Computed values

We ran r2SCAN with HSE06 band edges on BeTi in contact with a-Al2O3 (remark: a learned potential made the glass; doubtful) and found that its hole injection barrier is 4.64 eV.

When crystalline Pt3Ti in contact with a-HfO2, interfacial oxygen 7 nm⁻² is calculated with r2SCAN with HSE06 band edges (remark: a learned potential made the glass; doubtful), the hole injection barrier is 2.786 eV.

When a-B0.5Ti0.5O1.07N0.46 on a 4H-SiC substrate is calculated with r2SCAN with hybrid band edges (remark: a learned potential made the glass), the valence-band offset (4H-SiC minus B0.5Ti0.5O1.07N0.46) is 1.052 eV.

When PdZr in contact with a-ZrO2 is calculated with r2SCAN with HSE06 band edges (remark: a learned potential made the glass; doubtful), the hole injection barrier is 4.10 eV.